C$_{9}$H$_{9}$N$_{5}$O (P$\bar{1}$, triclinic); r2SCAN+rVV10 shifted to the HSE06 gap; theoretical onset energy in excess of the band gap E$_{g}$ 0.09 eV; optical absorption edge at 10 μm⁻¹ (direct transitions only) 3.00 eV; direct-transition absorption coefficient α(589 nm) 0.00 per μm; η$_{max}$ of an ideal 0.5 μm thick solar cell (direct transitions only) 11.4 %
KCoGa5 (Cmcm); r2SCAN+rVV10; magnetic moment 0.0 μB per atom
Rh2 Sr3 Zn3 (Pnma, orthorhombic); r2SCAN; NN Rh–Zn separation 2.55 angstrom; NN Sr–Zn separation 3.01 angstrom; NN Sr–Rh separation 3.10 angstrom
F6 Ni1 Np1 (Fm$\bar{3}$m, cubic); r2SCAN+U; formation energy per atom -3.3 eV/atom